With DFT (PBEsol), we obtain for Cu8In2Sb (C2/m) (on the lattice of Ag8In2Sb) a mean nearest-neighbour (NN) spacing of 2.663 angstrom and an average distance from the Cu site to its first coordination shell of 2.864 angstrom.
Calculations on Cs₂CdSi (No. 63) (fixed Cs₂ZnSi cell) with DFT (PBEsol) yield a mean nearest-neighbour (NN) spacing of 3.078 angstrom and an average nearest-neighbor distance at the 2-coordinate Cd site of 2.508 angstrom.
Calculations on anatase titanium dioxide (uniaxial [001] strain of +1.6%, laterally clamped) with DFT (r2SCAN) yield a mean nearest-neighbour (NN) spacing of 1.938 angstrom, a d_min(O–first shell) of 1.938 angstrom and a longest O bond length in the first coordination shell of 2.000 angstrom.
With DFT (PBEsol), we obtain for a (101) film of Sc5Pd4Al (about 10 Å thick ({510} on the underlying cubic axes), with Ni for the outermost Pd) a mean nearest-neighbour (NN) spacing of 2.708 angstrom, a height difference Δz between the highest and lowest atoms of 9.066 angstrom and a minimum distance d_min from a substitution site to any atom in the rest of the slab of 2.501 angstrom.
With DFT (PBEsol), we obtain for a slab model of the (110) surface of TiW₂Mn (about 9 Å thick, with hafnium in place of the outermost titanium) a mean nearest-neighbour (NN) spacing of 2.553 angstrom, a height difference Δz between the highest and lowest atoms of 6.996 angstrom and a minimum distance d_min from a substitution site to any atom in the rest of the slab of 2.689 angstrom.
With DFT (PBEsol), we obtain for CsNdS₂ (No. 194) (ε_biax = +3% in the (0001) plane, all other strains zero) a mean nearest-neighbour (NN) spacing of 3.024 angstrom, a d_min(S–first shell) of 2.853 angstrom and a longest S bond length in the first coordination shell of 2.853 angstrom.
Calculations on the (100) surface of InAl4Sb5 (I-4) (19.7 Å film) with DFT (PBEsol) yield a mean nearest-neighbour (NN) spacing of 2.692 angstrom, a vertical distance between the film's topmost and bottommost nuclei of 18.67 angstrom and a smallest interatomic separation of 2.636 angstrom.
With hybrid DFT (HSE06), we obtain for AgBiOSe (No. 129) (ε_biax = +3% in the (110) plane, all other strains zero) a mean nearest-neighbour (NN) spacing of 2.589 angstrom, a d_min(Bi–first shell) of 2.362 angstrom and a longest Bi bond length in the first coordination shell of 2.362 angstrom.
With DFT (r2SCAN), we obtain for a (110) slab of ScZrRuAg (No. 99) (t_film = 6.7 Å) a mean nearest-neighbour (NN) spacing of 2.747 angstrom, a vertical distance between the film's topmost and bottommost nuclei of 4.684 angstrom and a smallest interatomic separation of 2.601 angstrom.
With hybrid DFT (HSE06), we obtain for BiMoN₃ (No. 63) (fixed YMoN₃ cell) a mean nearest-neighbour (NN) spacing of 1.905 angstrom and an average nearest-neighbor distance at the 7-coordinate Bi site of 2.459 angstrom.
With DFT (r2SCAN), we obtain for a (100) slab of La₂Rh₂Pd (No. 71) (t_film = 9.1 Å) a mean nearest-neighbour (NN) spacing of 2.690 angstrom, a vertical distance between the film's topmost and bottommost nuclei of 7.286 angstrom and a smallest interatomic separation of 2.571 angstrom.
With hybrid DFT (HSE06), we obtain for a (010) slab of cobalt pyrovanadate (Co₂V₂O₇) (No. 12) (t_film = 12.7 Å) a mean nearest-neighbour (NN) spacing of 1.749 angstrom, a vertical distance between the film's topmost and bottommost nuclei of 11.54 angstrom and a smallest interatomic separation of 1.669 angstrom.
Calculations on the (110) surface of Zr2NbIn (P4/mmm) (7.5 Å film) with DFT (r2SCAN) yield a mean nearest-neighbour (NN) spacing of 2.936 angstrom, a vertical distance between the film's topmost and bottommost nuclei of 5.260 angstrom and a smallest interatomic separation of 2.821 angstrom.
Calculations on a (110) slab of Zr₄CrZn₃ (No. 123) (t_film = 9.3 Å) with DFT (PBEsol) yield a mean nearest-neighbour (NN) spacing of 2.749 angstrom, a vertical distance between the film's topmost and bottommost nuclei of 7.107 angstrom and a smallest interatomic separation of 2.647 angstrom.
Calculations on strontium iron niobate (Sr₂FeNbO₆) (No. 12) (uniaxial [010] strain of +2.4%, laterally clamped) with hybrid DFT (HSE06) (remark: not the ground state) yield a mean nearest-neighbour (NN) spacing of 2.102 angstrom, a d_min(Fe–first shell) of 2.008 angstrom and a longest Fe bond length in the first coordination shell of 2.046 angstrom.
With r2SCAN+D3(BJ), we obtain for Zr3S4Se2 (C2/m) (on the lattice of Sn3S4Se2) a mean nearest-neighbour (NN) spacing of 2.580 angstrom and an average nearest-neighbor distance at the 6-coordinate Zr site of 2.608 angstrom.